r2SCAN+rVV10 gives Cu1 Se3 Sn1 Y1 in P21/m a nearest neighbours (Cu–Se) of 2.49 Å, a nearest neighbours (Y–Se) of 2.80 Å and a nearest neighbours (Sn–Se) of 3.05 Å. r²SCAN gives Al1 In1 Ir2 in P4/mmm a nearest neighbours (Ir–Al) of 2.59 Å and a nearest neighbours (Ir–In) of 2.83 Å.